Q: What does DFT-r2SCAN give for TaGeSi in P4/nmm?
A: The incompressibility is 170 GPa.

Task: estimate the r²SCAN+rVV10 result for La6Sn2NF in Fm-3m.
Answer: elastic stiffness constant C11 132 GPa, elastic stiffness constant C12 37.1 GPa and elastic stiffness constant C44 28.6 GPa

Q: What does r²SCAN+rVV10 give for CH4LiN3 in P21/c (at 300 K)?
A: The median relaxation time τ of the heat carriers is 4.9 ps.

Q: What does DFT-r2SCAN give for ScCrPd4Ga2 intermetallic in P4/mmm (remark: metallic, and in good metals electrons carry most of the heat)?
A: The Pugh's ratio B/G is 3.33, the vl is 4.77 km/s, the shear-wave speed cs is 2.21 km/s, the average sound velocity is 2.49 km/s, the TD is 299 K and the κL,min is 0.83 W/(m K).

Q: What does PET-OMat-S (machine-learned potential) give for the palladium selenide PdSe2 in P21/c (at 3 gigapascals)?
A: The lowest zone-centre optic mode frequency (negative when imaginary) is 73.08 1/cm.

Task: estimate the r²SCAN with spin–orbit coupling result for hole-type charge carriers in thallium copper zirconium sulfide TlCuZrS3 in Cmcm (remark: The undoped crystal's own electrons and holes change the coefficient by 10 μV/K or more up to 10¹⁹ per cm³ at 900 K, and the second set's often at heavier doping and lower temperature too. Those values hang on the gap, and on giving electrons and holes the same relaxation time. r2SCAN usually makes a gap too narrow).
Answer: 900 K Seebeck coefficient when doped to 1e+18 carriers per cubic centimeter 232 μV K⁻¹, 900 K Seebeck coefficient when doped to 1e+19 carriers per cubic centimeter 450 μV K⁻¹, 900 K Seebeck coefficient when doped to 1e+20 carriers per cubic centimeter 270 μV K⁻¹ and 900 K Seebeck coefficient when doped to 1e+21 carriers per cubic centimeter 114 μV K⁻¹

Q: What does r²SCAN shifted to the HSE06 gap with spin–orbit coupling give for the bismuth copper platinum selenide BiCuPtSe3 in P212121?
A: The refractive index in the long-wavelength limit is 4.56, the ion-clamped dielectric constant is 20.8, the refractive index at 589 nm is 4.19, the optical birefringence (λ → ∞) is 0.422, the birefringence (λ = 589 nm) is 0.130 and the threshold energy for direct absorption of 1 per micrometer is 0.85 eV.

Q: What does DFT-r2SCAN give for Zr3PN6 in Cmc21?
A: The Drude plasma frequency is 2.44 eV, the r.m.s. Fermi speed is 4.93 ×10⁵ m/s, the interconnect figure of merit ρλ is 43.7 ×10⁻¹⁶ Ω m², the lowest plasma frequency ωp is 0.52 eV, the ħω_p (max) is 4.17 eV and the resistivity × MFP along the best axis is 15.6 ×10⁻¹⁶ Ω m².